DFT results

crystal & symmetry & system & method & remark & result \\
\hline
BaIrAl & Pnma & - & r2SCAN & - & distance between the nearest iridium and aluminum atoms 2.45 angstrom; distance between the nearest barium and iridium atoms 3.30 angstrom \\
AuLi$_2$ & Pnma & - & r2SCAN & doubtful & cell volume per atom 15.0 Å³ per atom \\
Ag$_3$Te$_2$S & Cmcm & - & r2SCAN+rVV10 & - & Ag 4d orbital occupancy per atom 9.8; occupied Ag 4d band center relative to the Fermi level -4.04 eV; Te 5s orbital occupancy per atom 1.8; occupied Te 5s band center relative to the Fermi level -11.55 eV; Te 5p orbital occupancy per atom 4.3; occupied Te 5p band center relative to the Fermi level -3.05 eV \\
Y2ZrS5 & Pnma & (110) surface, ending in S over 2 S & r2SCAN & - & surface formation energy 0.79 J/m2 \\
NiSnF$_6$ & R$\bar{3}$ & -1% uniaxial strain along [0001] & vdW-DF-C09 & doubtful: it relaxed to a cell whose proportions differ from the given one's by over 8%; without LO-TO splitting & highest-frequency Γ mode without LO–TO splitting 541 cm⁻¹ \\
YTiPt$_6$ & P4/mmm & - & PBEsol + SOC & - & Drude plasma frequency 3.2 eV; root-mean-square Fermi velocity 0.37 ×10⁶ m/s; logarithmic average phonon frequency ω$_{log}$ 13 meV; root-mean-square phonon energy ħω_2 weighted by electron–phonon coupling 16 meV; product λ⟨ω²⟩ of electron-phonon coupling strength and mean-square phonon energy 42 meV²; λ-weighted median phonon energy 14 meV \\
Ga8P4As3Sb & P3m1 & -1% uniaxial strain along [11-20] & optPBE-vdW & - & cell volume per atom 23.1 Å³ per atom \\
cubic CdO(100) covered by tetragonal Cu$_2$ZnSnS$_4$(001) & - & - & r2SCAN+rVV10 with HSE06 band edges & - & valence band offset E$_v$(film) − E$_v$(substrate) 0.66 eV; conduction band offset E$_c$(film) − E$_c$(substrate) 1.11 eV \\